First-principles data

Q: What does DFT-r2SCAN give for monoclinic NaMnF₄ [P2/c, #13]?
A: The unit-cell volume (12 atoms) is 152.6 Å³.

Task: estimate the PET-MAD-S 1.6 (machine-learned potential) result for cubic Ga₄SbP₃ [P4̄3m, #215].
Answer: unit-cell volume 177.9 Å³ and number of atoms in the cell 8

Task: estimate the r²SCAN+U result for orthorhombic Cu₄NiMn₇O₁₆ [C222₁, #20].
Answer: unit-cell volume 1157 Å³ and number of formula units Z 4

Q: What does DFT-r2SCAN give for trigonal LiOsMoO₆ [P321, #150]?
A: The unit-cell volume is 274.3 Å³ and the number of formula units Z is 3.

Task: estimate the DFT-r2SCAN result for double perovskite LiLa₂OsO₆.
Answer: unit-cell volume (20 atoms) 248.6 Å³

Task: estimate the PET-OMat-S (machine-learned potential) result for monoclinic NaBa₂Fe₂N₃ [C2/c, #15].
Answer: unit-cell volume (32 atoms) 585.6 Å³

Task: estimate the PET-OMat-S (machine-learned potential) result for cubic Sr₂FeNiO₆ [Fm3̄m, #225].
Answer: unit-cell volume 473.8 Å³ and number of atoms in the cell 40

Task: estimate the SCAN result for cubic Co [Fm3̄m, #225].
Answer: unit-cell volume 42.77 Å³ and number of atoms in the cell 4

Q: What does DFT (LDA) give for MnCoIn [I4mm]?
A: The unit-cell volume is 81.73 Å³ and the number of atoms in the cell is 6.

Q: What does DFT-r2SCAN give for trigonal CoAg₄Cu₅ [P3m1, #156]?
A: The unit-cell volume is 139.9 Å³, the number of atoms in the cell is 10 and the volume per atom is 13.99 Å³.

Task: estimate the SevenNet-l3i5 (machine-learned potential) result for In2As3Sc3N8 [Pm].
Answer: unit-cell volume 245.9 Å³ and number of formula units Z 1

Task: estimate the DFT-r2SCAN result for rhombohedral PtCuZn₆ [R3̄m, #166].
Answer: unit-cell volume (hexagonal axes, Z = 3) 326.6 Å³